MACE-MPA-0 (machine-learned potential) predicts that CoLiMgPb (No. 216) has a unit cell volume of 266.5 Å³ and a number of atoms in the cell of 16.
r2SCAN gives Ag2Ca2Ge2La (No. 166) a volume of the conventional unit cell (hexagonal axes, 21 atoms) of 513.4 Å³.
PBE predicts that BiGaGeTe4 (No. 119) has a conventional cell volume of 435.5 Å³ and a number of atoms in the cell of 14.
PET-MAD-S 1.6 (machine-learned potential) gives CuIn (No. 194) a cell volume V of 74.24 Å³ and a number of atoms in the cell of 4.
LDA predicts that rock-salt FLi has a unit cell volume (8 atoms) of 61.98 Å³ and a volume per atom of 7.747 Å³.
r2SCAN gives KIO3 (R3) a cell volume V (hexagonal axes) of 1067 Å³ and a number of formula units Z of 12.
HSE06 predicts that Rb3SF (Pm-3m) has a volume of the unit cell (Z = 1) of 152.1 Å³ and a volume per atom of 30.43 Å³.
HSE06 gives Hf2In6LaZn3 (No. 12) a unit cell volume of 517.5 Å³, a number of atoms in the cell of 24 and a volume per atom of 21.56 Å³.
revPBE+D3 predicts that wolframite-type MgMoO4 has a unit-cell volume (Z = 2) of 131.9 Å³.
r2SCAN gives Ag4Ca4K7Li4 (No. 139) a volume of the unit cell (38 atoms) of 1563 Å³ and a volume per atom of 41.14 Å³.
r2SCAN gives Al2MoSi2Ti (No. 38) a unit cell volume (Z = 2) of 174.6 Å³.
r2SCAN predicts that Mo9N14V4 (No. 176) has a unit cell volume of 527.6 Å³ and a number of formula units Z of 2.